Computed values

Compound & Symmetry & System & Functional & Remark & Result & measured \\
\hline
trigonal SrMnTeO$_{6}$ & P312, no. 149 & - & DFT (PBEsol) & - & m$_{h}$* (harmonic average over directions) 3.685 m0; Voigt–Reuss–Hill shear modulus 50.52 GPa; polycrystalline Young's modulus (Hill) 130.8 GPa; elastic modulus C$_{11}$ 231.8 GPa; elastic modulus C$_{12}$ 104.4 GPa; elastic modulus C$_{13}$ 58.15 GPa & - \\
La2NiHfO6 & R-3 & - & DFT (PBEsol) & not the ground state; doubtful & m$_{h}$* (harmonic average over directions) 0.998 m0 & - \\
VIrPb & F-43m & - & r2SCAN meta-GGA & - & m$_{h}$* (harmonic average over directions) 0.867 m0 & - \\
trigonal NaLiTa$_{2}$S$_{4}$ & P$\bar{3}$m1, no. 164 & - & SCAN & - & m$_{h}$* (harmonic average over directions) 0.585 m0 & - \\
ZnAt2 & I-42d & - & DFT-LDA & doubtful: it relaxed to a cell whose proportions differ from the given one's by over 8% & m$_{h}$* (harmonic average over directions) 0.352 m0; Voigt–Reuss–Hill shear modulus 8.53 GPa; polycrystalline Young's modulus (Hill) 21.50 GPa; elastic modulus C$_{11}$ 21.38 GPa; elastic modulus C$_{12}$ 7.39 GPa & - \\
MgAl2TiO6 & R3 & - & r2SCAN meta-GGA & - & m$_{h}$* (harmonic average over directions) 1.873 m0 & - \\
Cd2PbSe2Te & P3m1 & - & SCAN & - & m$_{h}$* (harmonic average over directions) 0.430 m0; median ħω of optical transitions 3.965 eV & - \\
orthorhombic ordered W$_{0.5}$Mo$_{0.5}$O$_{2}$ & Amm2, no. 38 & - & rev-vdW-DF2 & - & m$_{h}$* (harmonic average over directions) 0.492 m0 & - \\
Ca4As2HI & R-3m & - & DFT (PBEsol) & - & m$_{h}$* (harmonic average over directions) 0.629 m0; Voigt–Reuss–Hill shear modulus 17.08 GPa; polycrystalline Young's modulus (Hill) 43.51 GPa; elastic modulus C$_{11}$ 66.39 GPa; elastic modulus C$_{12}$ 27.30 GPa & - \\
monoclinic In$_{8}$AlGaP$_{6}$Sb$_{4}$ & C2, no. 5 & - & r2SCAN meta-GGA & - & m$_{h}$* (harmonic average over directions) 0.090 m0; alloy formation enthalpy from the Imm2 parent compounds In$_{4}$GaP$_{3}$Sb$_{2}$ and In$_{4}$AlP$_{3}$Sb$_{2}$ 0.295 meV per atom & - \\
tetragonal cadmium telluride & P4$_{2}$/mnm, no. 136 & +2.25% shear strain between [001] and [110] & BLYP & - & m$_{h}$* (harmonic average over directions) 0.201 m0 & unstrained CdTe (zincblende, F-43m): hole mass = 0.66 m_e (77 K) \\
Zr2N2O & I4/mmm & - & HSE06 hybrid DFT & doubtful & m$_{h}$* (harmonic average over directions) 0.713 m0 & - \\
InAl5P6 & R3 & - & DFT-LDA & - & m$_{h}$* (harmonic average over directions) 0.391 m0 & - \\
monoclinic C$_{22}$H$_{12}$S$_{2}$ & P2$_{1}$, no. 4 & at 4 GPa & r2SCAN+D3(BJ) & - & m$_{h}$* (harmonic average over directions) 1.759 m0 & - \\
tetragonal Ba$_{2}$TiSnO$_{6}$ & P4/mmm, no. 123 & +3.6% shear strain between [001] and [110] & DFT (PBEsol) & - & m$_{h}$* (harmonic average over directions) 1.102 m0; ΔE vs. the undeformed cell 5.869 meV per atom; τ$_{shear}$ 3.924 GPa & - \\
face-centered cubic argon & - & - & HSE06+D3 & doubtful & m$_{h}$* (harmonic average over directions) 3.330 m0 & - \\
InGa3Se3S & Pm & sheet, 2 layers & r2SCAN+D3(BJ) & - & m$_{h}$* (harmonic average over directions) 3.122 m0 & - \\
orthorhombic SrScAlTeSe$_{3}$ & Aem2, no. 39 & - & r2SCAN meta-GGA & - & m$_{h}$* (harmonic average over directions) 0.674 m0 & - \\
RbKCd2Cl4Br2 & I4/mmm & - & MS2 & - & m$_{h}$* (harmonic average over directions) 0.529 m0 & - \\
SnGe5N8 & Pm & - & r2SCAN+D3(BJ)-ATM & doubtful & m$_{h}$* (harmonic average over directions) 5.262 m0 & - \\
tetragonal Mg$_{2}$CdZnTe$_{4}$ & I$\bar{4}$2m, no. 121 & +1% biaxial strain in the (001) plane & r2SCAN meta-GGA & - & m$_{h}$* (harmonic average over directions) 0.345 m0; ΔE vs. the undeformed cell 0.848 meV per atom; avg. in-plane stress (+ = tension) 0.431 GPa & - \\
hexagonal CsYbSe$_{2}$ & P6$_{3}$/mmc, no. 194 & - & r2SCAN meta-GGA & 4f levels left out & m$_{h}$* (harmonic average over directions) 0.556 m0 & - \\
trigonal BaTaSbO$_{6}$ & P312, no. 149 & - & TM & - & m$_{h}$* (harmonic average over directions) 2.295 m0; alloy formation enthalpy from the P$\bar{3}$1m parent compounds BaTa$_{2}$O$_{6}$ and BaSb$_{2}$O$_{6}$ 33.74 meV per atom & - \\
C14H8N2Se3 & Pca21 & at 2 GPa & DFT-LDA & - & m$_{h}$* (harmonic average over directions) 3.308 m0 & - \\
monoclinic Ba$_{2}$Ag$_{5}$BiSe$_{3}$S$_{3}$ & Cm, no. 8 & - & DFT (PBEsol) & - & m$_{h}$* (harmonic average over directions) 0.911 m0; Voigt–Reuss–Hill shear modulus 19.93 GPa; polycrystalline Young's modulus (Hill) 53.43 GPa; maximum phonon frequency at Γ (simulation cell) 298.6 cm⁻¹; alloy formation enthalpy from the C2/m parent compounds Ba$_{2}$Ag$_{5}$BiS$_{6}$ and Ba$_{2}$Ag$_{5}$BiSe$_{6}$ 7.542 meV per atom; VRH Poisson's ratio 0.340 & - \\
monoclinic C$_{3}$H$_{3}$BrN$_{2}$O$_{3}$ & P2$_{1}$/m, no. 11 & -0.5% biaxial strain in the (001) plane & r2SCAN+D3(BJ) & doubtful & m$_{h}$* (harmonic average over directions) 2.758 m0 & - \\
Be2Cd3STe4 & Imm2 & - & r2SCAN meta-GGA & - & m$_{h}$* (harmonic average over directions) 0.465 m0; maximum phonon frequency at Γ (simulation cell) 515.7 cm⁻¹; alloy formation enthalpy from the Imm2 parent compounds Be$_{5}$STe$_{4}$ and Cd$_{5}$STe$_{4}$ 21.22 meV per atom & - \\
monoclinic C$_{8}$H$_{10}$N$_{2}$ & P2$_{1}$/c, no. 14 & at 6 GPa & rVV10 & doubtful: the cell isn't fully relaxed & m$_{h}$* (harmonic average over directions) 1.322 m0 & - \\
CdHgTiSe4 & I-4 & - & DFT (PBEsol) & doubtful: two programs disagree under PBEsol & m$_{h}$* (harmonic average over directions) 0.607 m0 & - \\
monoclinic LiGe$_{2}$P$_{3}$ & Cc, no. 9 & - & DFT (PBEsol) & doubtful: it relaxed to a cell whose proportions differ from the given one's by over 8% & m$_{h}$* (harmonic average over directions) 0.250 m0; relative energy vs. Imm2 ordering -6.131 meV per atom & - \\
monoclinic Y$_{3}$LuW$_{4}$N$_{12}$ & C2, no. 5 & - & r2SCAN meta-GGA & - & m$_{h}$* (harmonic average over directions) 0.985 m0; alloy formation enthalpy from the C2/c parent compounds YWN$_{3}$ and LuWN$_{3}$ -5.492 meV per atom & - \\
rhombohedral NaSr$_{3}$PbB$_{3}$N$_{6}$ & R$\bar{3}$m, no. 166 & - & HSE06 hybrid DFT & - & m$_{h}$* (harmonic average over directions) 0.716 m0; Voigt–Reuss–Hill shear modulus 42.54 GPa; polycrystalline Young's modulus (Hill) 108.0 GPa; maximum phonon frequency at Γ (simulation cell) 1707 cm⁻¹; VRH Poisson's ratio 0.269; longitudinal wave speed c$_{L}$ in a polycrystal 5.349 km/s & - \\